Simulation summary

| Compound | Symmetry | Functional | Formation enthalpy [eV/atom] |
|---|---|---|---|
| Sr2HgGe | Pm-3m | PET-OMAD-S (machine-learned potential) | -0.54 |
| Ti₃CoZn₂ | P4/mmm | MACE-MPA-0 (machine-learned potential) | -0.24 |